{"compound": "tetragonal CGe2PuTc2", "space_group": "P4/mmm, No. 123", "method": "r2SCAN", "DOS-weighted average of E − EF over occupied Ge 4s states [eV]": -9.76, "number of electrons in occupied 4p states per Ge atom": 2.6, "DOS-weighted average of E − EF over occupied Ge 4p states [eV]": -3.87, "number of electrons in occupied 2p states per C atom": 3.0, "DOS-weighted average of E − EF over occupied C 2p states [eV]": -4.79}
{"compound": "monoclinic MoSi2Ti", "space_group": "P2_1, No. 4", "method": "r2SCAN", "atomic volume [Å³/atom]": 15}
{"compound": "monoclinic ordered W0.2Mo0.8", "space_group": "C2/m, No. 12", "method": "HSE06", "calculated band gap [eV]": 0.0}
{"compound": "tetragonal Br5Ca2Cs3I2", "space_group": "I4/mmm, No. 139", "method": "r2SCAN+rVV10", "bulk modulus under hydrostatic loading [GPa]": 18.6}
{"compound": "tetragonal ordered Cd0.75Zn0.25S", "space_group": "P-4m2, No. 115", "method": "r2SCAN", "remark": "without LO-TO splitting", "highest-frequency Γ mode without LO–TO splitting [1/cm]": 305}
{"compound": "tetragonal AgCuSnTe4Zn", "space_group": "I-4, No. 82", "method": "r2SCAN + spin-orbit coupling", "remark": "The undoped crystal's own electrons and holes change the coefficient by 10 μV/K or more up to 10²⁰ per cm³ at 300 K, up to 10²⁰ at 600 K and up to 10²⁰ at 900 K, and the second set's often at heavier doping and lower temperature too. Those values, of which some even have their sign reversed, hang on the overlap, and on giving electrons and holes the same relaxation time. r2SCAN can close a real gap. HSE06 gives these bands a gap of 0.24 eV", "intrinsic Seebeck coefficient along the a axis at room temperature [uV/K]": -24, "intrinsic Seebeck coefficient along the a axis at 600 K [uV/K]": -39, "intrinsic Seebeck coefficient along the a axis at 900 K [uV/K]": -41, "intrinsic Seebeck coefficient along the c axis at room temperature [uV/K]": 1, "intrinsic Seebeck coefficient along the c axis at 600 K [uV/K]": 11, "intrinsic Seebeck coefficient along the c axis at 900 K [uV/K]": 36}
{"compound": "orthorhombic SnTaTi2", "space_group": "Cmcm, No. 63", "method": "r2SCAN", "single-crystal elastic constant C11 [GPa]": 222, "single-crystal elastic constant C12 [GPa]": 97.2, "single-crystal elastic constant C13 [GPa]": 107, "single-crystal elastic constant C22 [GPa]": 243, "single-crystal elastic constant C23 [GPa]": 80.9, "single-crystal elastic constant C33 [GPa]": 267}
{"compound": "orthorhombic As4La3Y", "space_group": "Cmmm, No. 65", "method": "r2SCAN+rVV10", "La-5d N(EF) per eV per La atom": 0.029, "La-4f N(EF) per eV per La atom": 0.011, "Y-4d N(EF) per eV per Y atom": 0.024, "As-4s N(EF) per eV per As atom": 0.00, "As-4p N(EF) per eV per As atom": 0.042}
{"compound": "η-AuSn4", "space_group": "Ccce", "method": "MACE-MPA-0 (machine-learned potential)", "lowest zone-center optical phonon frequency (negative if imaginary) [1/cm]": 15.51}
{"compound": "cubic CPbSc3", "space_group": "Pm-3m, No. 221", "method": "r2SCAN", "free-carrier plasma energy without interband screening [eV]": 2.92, "lowest volume plasmon energy Ep [eV]": 0.61, "interband absorption onset energy [eV]": 0.78, "above-plasmon transparency window width [eV]": 0.17, "absorptance averaged over the solar spectrum in the opaque limit [%]": 55, "fraction of daylight transmitted by a 10-nm-thick film [%]": 27}
{"compound": "monoclinic SnTe6Ti", "space_group": "C2/m, No. 12", "method": "r2SCAN+rVV10", "single-crystal elastic constant C46 [GPa]": -2.0}
{"compound": "tetragonal ordered CoGa0.8Al0.2", "space_group": "P4/mmm, No. 123", "method": "r2SCAN", "calculated band gap [eV]": 0.0}